Computed values

Task: estimate the r2SCAN result for NbNa2FrO4 in No. 121.
Answer: volume 18.5 Å³/atom

Task: estimate the PET-OMat-S+D3(BJ) (machine-learned potential) result for HgK2Te in No. 225.
Answer: lowest optical phonon at the zone centre (negative if imaginary) 44.64 cm⁻¹